Within DFT (r2SCAN), beta-V3S is found to have a conventional cell volume (32 atoms) of 398.1 Å³ and a volume per atom of 12.44 Å³.
In2GaAl2Sb5 (R3m) was studied in r²SCAN+D3(BJ)-ATM, where its cell volume V (hexagonal axes) equals 935.3 Å³ and its number of formula units Z equals 3.
Within MACE-MPA-0 (machine-learned potential), HfZrGe2O8 (P2) is found to have a conventional cell volume of 132.7 Å³ and a number of atoms in the cell of 12.
LiLaSe2 (P2_1/c) was studied in DFT (r2SCAN), where its conventional cell volume (16 atoms) equals 392.3 Å³.